Computed values

Within r2SCAN, SnGe3 (P-4m2) (+0.5% biaxial strain in the (001) plane) is found to have a strain normal to the (001) plane of -0.419 %.

Y2CoPdC (P4/mmm) (+1% biaxial strain in the (001) plane) was studied in r2SCAN, where its strain normal to the (001) plane equals -0.249 %.